DFT results

DFT (r2SCAN) run on CsZnScTe3 (space group Cmcm) finished: volume of the unit cell (24 atoms) = 830.4 Å³
SCAN+rVV10 run on Ni3InAl2 (space group No. 123) finished: unit cell volume (Z = 1) = 75.51 Å³
PBE+U run on Gd3CdAlS7 (space group No. 173) finished: unit cell volume (24 atoms) = 528.2 Å³
PET-OMat-S (machine-learned potential) run on LaY4 (space group No. 166) finished: unit cell volume (hexagonal axes) = 500.1 Å³, number of atoms in the cell = 15, volume per atom = 33.34 Å³
DFT (r2SCAN) run on strontium lanthanum aluminate (SrLaAlO4) (space group No. 107) finished: volume of the unit cell (Z = 2) = 177.4 Å³
SevenNet-0 (machine-learned potential) run on Al2B3N5 (space group R3m) finished: volume of the unit cell (hexagonal axes) = 233.1 Å³, number of atoms in the cell = 30
DFT (r2SCAN) run on Li3MgTaO5 (space group No. 2) finished: volume of the unit cell = 185.6 Å³, number of atoms in the cell = 20
DFT-PBE run on rhombohedral BaTiO3 (space group R3m) finished: unit cell volume (hexagonal axes) = 205.2 Å³, number of formula units Z = 3